revTPSS run on BaRuPb2O6 in R-3 (remark: another spin order may be lower) finished: total magnetic moment per formula unit = 1.96 μB
HSE06 run on V₂HfMoO₈ in Cmm2 (remark: another spin order may be lower) finished: total magnetic moment per formula unit = 2.00 μB
HSE06 run on BiCrI₆ in C2 finished: total magnetic moment per formula unit = 3.00 μB
r²SCAN run on CoSbTe in Pca2₁ finished: total magnetic moment per formula unit = 0.00 μB